Simulation summary

r²SCAN + SOC run on CaAu2O4 (I41/a) finished: undoped Seebeck coefficient at 900 K in the density-of-states scattering model = -650 μV K⁻¹
HSE06 + SOC run on CaMg2Bi2 (P-3m1) finished: undoped Seebeck coefficient at 300 K in the density-of-states scattering model = 302 μV K⁻¹, undoped Seebeck coefficient at 600 K in the density-of-states scattering model = 250 μV K⁻¹, undoped Seebeck coefficient at 900 K in the density-of-states scattering model = 190 μV K⁻¹